Computed values

When Sr₁₃Rh₂ (space group P1̄) is calculated with r2SCAN meta-GGA, the energy above the convex hull is 6 meV/atom, the cohesive energy per atom is 2.41 eV/atom and the crystallographic density Dx is 3.05 g cm⁻³.
When CsBaCo₂Br₈ (space group P1̄) is calculated with r2SCAN+U+rVV10, the energy above the convex hull is 112 meV/atom and the crystallographic density Dx is 4.02 g cm⁻³.
We ran r2SCAN+U on BaV₁₀O₁₇ (space group C2/c) and found that its energy above the convex hull is 0.0 meV/atom and its crystallographic density Dx is 5.03 g cm⁻³.
When Na₂PaCl₆ (space group P4₂/mnm) is calculated with r2SCAN+rVV10, the energy above the convex hull is 0.0 meV/atom, the cohesive energy per atom is 4.12 eV/atom, the crystallographic density Dx is 3.22 g cm⁻³ and the formation energy E_f calculated with spin–orbit coupling (SOC) is -2.230 eV/atom.
When Ba₂LuCu₃O₆ (space group P4/mmm) is calculated with r2SCAN+U, the energy above the convex hull is 4 meV/atom and the crystallographic density Dx is 7.01 g cm⁻³.
We ran r2SCAN+rVV10 on Rb₂TcI₆ (space group Fm3̄m) and found that its energy above the convex hull is 0.0 meV/atom, its cohesive energy per atom is 2.82 eV/atom, its crystallographic density Dx is 4.80 g cm⁻³ and its formation energy E_f calculated with spin–orbit coupling (SOC) is -0.920 eV/atom.
When C₁₀H₁₀LiNO₃ (space group C2) is calculated with r2SCAN+rVV10, the energy above the convex hull is 158 meV/atom, the cohesive energy per atom is 5.01 eV/atom and the crystallographic density Dx is 1.46 g cm⁻³.
We ran r2SCAN+U on Li₃Al₂CrO₆ (space group C2/m) and found that its energy above the convex hull is 6 meV/atom and its crystallographic density Dx is 3.73 g cm⁻³.
We ran r2SCAN+rVV10 on Cs₂NbTe₃ (space group Cmcm) and found that its energy above the convex hull is 57 meV/atom, its cohesive energy per atom is 3.58 eV/atom, its crystallographic density Dx is 4.81 g cm⁻³ and its formation energy E_f calculated with spin–orbit coupling (SOC) is -0.938 eV/atom.
When RbHgIrCl₆ (space group P312) is calculated with r2SCAN+rVV10, the energy above the convex hull is 29 meV/atom, the cohesive energy per atom is 3.03 eV/atom, the crystallographic density Dx is 4.33 g cm⁻³ and the formation energy E_f calculated with spin–orbit coupling (SOC) is -1.133 eV/atom.
When Fr₂PdS₂ (space group Immm) is calculated with r2SCAN+rVV10, the energy above the convex hull is 0.0 meV/atom, the crystallographic density Dx is 6.86 g cm⁻³ and the formation energy E_f calculated with spin–orbit coupling (SOC) is -1.024 eV/atom.
When Rb2PuSe3 (space group C2/m) is calculated with r2SCAN+rVV10, the energy above the convex hull is 6 meV/atom, the cohesive energy per atom is 3.83 eV/atom, the crystallographic density Dx is 5.47 g cm⁻³ and the formation energy E_f calculated with spin–orbit coupling (SOC) is -1.590 eV/atom.
When TlCdF3 (space group R3c) is calculated with r2SCAN meta-GGA, the energy above the convex hull is 0.0 meV/atom, the cohesive energy per atom is 3.42 eV/atom, the crystallographic density Dx is 7.33 g cm⁻³ and the formation energy E_f calculated with spin–orbit coupling (SOC) is -2.217 eV/atom. Experiment gives TlCdF3 (perovskite (cubic), Pm-3m) a density of 7.309 g/cm³ (298 K, X-ray).
When Li₄MgGe₂S₇ (space group Cc) is calculated with r2SCAN meta-GGA, the energy above the convex hull is 0.0 meV/atom, the cohesive energy per atom is 3.74 eV/atom and the crystallographic density Dx is 2.43 g cm⁻³. As measured, Li4MgGe2S7 (monoclinic) has a density of 2.446 g/cm³ (calculated from X-ray cell).
We ran r2SCAN meta-GGA on KSb₃O₄Cl₂ (space group Amm2) and found that its energy above the convex hull is 44 meV/atom, its cohesive energy per atom is 3.75 eV/atom, its crystallographic density Dx is 4.86 g cm⁻³ and its formation energy E_f calculated with spin–orbit coupling (SOC) is -1.491 eV/atom.
When Li₂MgHfSe₄ (space group P2/m) is calculated with r2SCAN meta-GGA, the energy above the convex hull is 17 meV/atom, the cohesive energy per atom is 4.16 eV/atom, the crystallographic density Dx is 5.39 g cm⁻³ and the formation energy E_f calculated with spin–orbit coupling (SOC) is -1.496 eV/atom.
When Sn₄GeS₅ (space group I4) is calculated with r2SCAN meta-GGA, the energy above the convex hull is 113 meV/atom, the cohesive energy per atom is 3.51 eV/atom, the crystallographic density Dx is 4.86 g cm⁻³ and the formation energy E_f calculated with spin–orbit coupling (SOC) is -0.330 eV/atom.
When C16H12N2O5Pb (space group C2/c) is calculated with r2SCAN+rVV10, the energy above the convex hull is 200 meV/atom, the cohesive energy per atom is 5.25 eV/atom, the crystallographic density Dx is 2.27 g cm⁻³ and the formation energy E_f calculated with spin–orbit coupling (SOC) is -0.288 eV/atom.
We ran r2SCAN+rVV10 on C₃H₁₁ClNOP (space group P1̄) and found that its energy above the convex hull is 55 meV/atom, its cohesive energy per atom is 3.89 eV/atom and its crystallographic density Dx is 1.37 g cm⁻³.
We ran r2SCAN meta-GGA on NaGa(SeO3)2 (space group Pnma) and found that its energy above the convex hull is 0.0 meV/atom, its cohesive energy per atom is 3.97 eV/atom and its crystallographic density Dx is 4.43 g cm⁻³.
When La₂MgTcO₆ (space group C2/m) is calculated with r2SCAN meta-GGA, the energy above the convex hull is 9 meV/atom, the cohesive energy per atom is 6.34 eV/atom and the crystallographic density Dx is 6.60 g cm⁻³.
When C₁₆H₁₈N₂ (space group P1̄) is calculated with r2SCAN+rVV10, the energy above the convex hull is 156 meV/atom, the cohesive energy per atom is 4.89 eV/atom and the crystallographic density Dx is 1.30 g cm⁻³.
We ran r2SCAN+rVV10 on C₂₆H₃₀Cl₂F₂N₄O₂Pd (space group P1̄) and found that its energy above the convex hull is 197 meV/atom, its cohesive energy per atom is 4.79 eV/atom and its crystallographic density Dx is 1.72 g cm⁻³.
We ran r2SCAN meta-GGA on Rb₂RhO₄ (space group C2/m) and found that its energy above the convex hull is 94 meV/atom, its cohesive energy per atom is 3.69 eV/atom and its crystallographic density Dx is 4.01 g cm⁻³.
When K₃Cu₃Ta₂S₈ (space group C2/c) is calculated with r2SCAN+rVV10, the energy above the convex hull is 0.0 meV/atom, the cohesive energy per atom is 4.65 eV/atom, the crystallographic density Dx is 3.93 g cm⁻³ and the formation energy E_f calculated with spin–orbit coupling (SOC) is -1.116 eV/atom.
We ran r2SCAN+rVV10 on Cs₄CaCl₆ (space group R3̄c) and found that its energy above the convex hull is 10 meV/atom, its cohesive energy per atom is 3.69 eV/atom and its crystallographic density Dx is 3.28 g cm⁻³.
We ran r2SCAN+rVV10 on Tl₃Ce₂ScS₆ (space group C2/m) (remark: One compound that might be among its lowest competing phases, Ce3ScS6 (structure by analogy, space group Pnnm, with 40 atoms in its primitive cell), went uncalculated, so the energy above the hull may be too low) and found that its energy above the convex hull is 19 meV/atom.
We ran r2SCAN+U on Ba₂YCrO₆ (space group Fm3̄m) and found that its energy above the convex hull is 96 meV/atom and its crystallographic density Dx is 6.11 g cm⁻³.
We ran r2SCAN+rVV10 on K6Br2Cl3F (space group C2/m) and found that its energy above the convex hull is 49 meV/atom, its cohesive energy per atom is 3.36 eV/atom and its crystallographic density Dx is 2.40 g cm⁻³.
We ran r2SCAN+U on FeAlF₆ (space group R3̄) and found that its energy above the convex hull is 13 meV/atom and its crystallographic density Dx is 3.51 g cm⁻³.
When Ca2MgAl2Si3O12 (space group P1) is calculated with r2SCAN meta-GGA, the energy above the convex hull is 15 meV/atom, the cohesive energy per atom is 6.30 eV/atom and the crystallographic density Dx is 3.37 g cm⁻³.
When YInVCl₆ (space group P3̄1c) is calculated with r2SCAN+U+rVV10, the energy above the convex hull is 40 meV/atom and the crystallographic density Dx is 2.97 g cm⁻³.